Calculated properties

compound; method; energy relative to the P-4m2 phase [meV per atom]
chalcopyrite Ga0.5Al0.5As; GFN1-xTB (tight binding); -1.88